First-principles data

With PET-OMat-S (machine-learned potential), we obtain for rhombohedral Ag5Cu3 (R-3m) a G_Hill of 26.55 GPa, a Young's modulus E in the Hill approximation of 73.45 GPa, an elastic stiffness c11 of 150.5 GPa, an elastic stiffness c12 of 87.15 GPa, an elastic stiffness c13 of 77.36 GPa and an elastic stiffness c33 of 157.9 GPa.